Simulation summary

PBEsol predicts that Li2ClF (P4/mmm) (remark: doubtful: the cell and its end members may not have kept one structure) has a ΔE_mix vs. Fm3̄m LiCl and Fm3̄m LiF of 174.7 meV per atom.

PET-OMAD-S (machine-learned potential) predicts that Li₄ClF₃ (Pm3̄m) (remark: doubtful: the cell and its end members may not have kept one structure) has a ΔE_mix vs. Fm3̄m LiCl and Fm3̄m LiF of 159.8 meV per atom.